{"compound": "yttrium zirconium nitride (YZr₂N₃)", "space_group": "No. 129", "method": "r²SCAN", "cell volume (24 atoms) [Å³]": 308.6}
{"compound": "W-Ru compound W₂Ru", "space_group": "No. 63", "method": "HSE06", "volume of the conventional unit cell [Å³]": 181.1, "number of atoms in the cell": 12, "volume per atom [Å³]": 15.09}
{"compound": "LiGdHg₂Cd₁₂S₁₆", "space_group": "No. 121", "method": "r2SCAN+rVV10", "volume of the unit cell [Å³]": 1606, "number of formula units Z": 2, "volume per atom [Å³]": 25.09}
{"compound": "Rb2LiYBr6 elpasolite", "space_group": "Fm-3m", "method": "r2SCAN+rVV10", "unit cell volume (40 atoms) [Å³]": 1280}
{"compound": "Zn₄Se₃S", "space_group": "No. 215", "method": "rev-vdW-DF2", "unit cell volume [Å³]": 180.4, "number of formula units Z": 1, "volume per atom [Å³]": 22.56}
{"compound": "scandium yttrium nitride (Sc₄YN₅)", "space_group": "No. 139", "method": "PET-OMAD-S (machine-learned potential)", "unit cell volume [Å³]": 236.7, "number of atoms in the cell": 20, "volume per atom [Å³]": 11.84}
{"compound": "TiSnO4", "space_group": "Pmma", "method": "r2SCAN+U", "volume of the conventional unit cell (24 atoms) [Å³]": 301.2}
{"compound": "Ge2SiP3", "space_group": "C2/m", "method": "r2SCAN+D4", "volume of the unit cell (Z = 4) [Å³]": 511.9}
{"compound": "rubidium bismuth titanium oxide (RbBiTi₂O₆)", "space_group": "No. 107", "method": "r2SCAN+rVV10", "unit-cell volume (Z = 2) [Å³]": 265.4}
{"compound": "PdAgNiSn2", "space_group": "P3m1", "method": "rMS-RPBEl", "cell volume V (Z = 1) [Å³]": 91.52}
{"compound": "lutetium iron germanide (LuFe₆Ge₆)", "space_group": "No. 191", "method": "r²SCAN", "volume of the conventional unit cell (13 atoms) [Å³]": 182.9}
{"compound": "silver bismuth oxide (AgBiO₂)", "space_group": "No. 15", "method": "r2SCANh", "unit-cell volume (Z = 4) [Å³]": 288.6}
{"compound": "K₃BrO", "space_group": "No. 221", "method": "PBEsol", "cell volume (Z = 1) [Å³]": 138.6, "volume per atom [Å³]": 27.71}
{"compound": "magnesium silver aluminum sulfide (Mg₂AgAlS₄)", "space_group": "No. 39", "method": "SOGGA11", "volume of the unit cell [Å³]": 725.4, "number of formula units Z": 4, "volume per atom [Å³]": 22.67}
{"compound": "Ca-Ru-Ga compound Ca₂RuGa₃", "space_group": "No. 166", "method": "r²SCAN", "unit cell volume (hexagonal axes, Z = 3) [Å³]": 339.9, "volume per atom [Å³]": 18.88}
{"compound": "GeTa₃C₃Sn", "space_group": "No. 38", "method": "HISS", "unit cell volume [Å³]": 264.9, "number of atoms in the cell": 16}